First-principles data

1. Rb2HAsO4·2H2O (space group P21/c): r²SCAN shifted to the HSE06 gap index of refraction for c-polarized light (589 nm) 1.54, index of refraction for b-polarized light (589 nm) 1.55, index of refraction for 589 nm light polarized perpendicular to the bc-plane 1.57